{"compound": "Bi2 Cl1 O4 Y1", "space_group": "P4/mmm", "system": "T/K = 600", "method": "DFT-r2SCAN", "intragranular κ_lat along the a axis (grain size 100 nm) [W/mK]": 4.2, "phonon thermal conductivity in the b direction inside one 100 nm grain [W/mK]": 4.2, "κL along c in a single 100 nm grain [W/mK]": 0.62}
{"compound": "Sr3Mn2FeO9", "space_group": "P-3m1", "system": "at 300 K", "method": "r²SCAN+U", "remark": "metallic, and in good metals electrons carry most of the heat; the lattice part leaves out scattering by electrons, so may be too high", "intragranular κ_lat along the a axis (grain size 100 nm) [W/mK]": 4.8, "phonon thermal conductivity in the b direction inside one 100 nm grain [W/mK]": 4.8, "κL along c in a single 100 nm grain [W/mK]": 4.3}